DFT results

crystal	space group	method	result
D022 Al3V	-	DFT-r2SCAN	volume of the conventional unit cell (8 atoms) 115.5 Å³
Sc2TcAl	Fm-3m	DFT-PBE	volume of the conventional unit cell 289.8 Å³; number of formula units Z 4
AsI2	#2	HSE06+D3(BJ)	volume of the conventional unit cell (Z = 2) 211.6 Å³; volume per atom 35.26 Å³
W2NbB6	#166	DFT-PBEsol	volume of the conventional unit cell (hexagonal axes, Z = 3) 238.3 Å³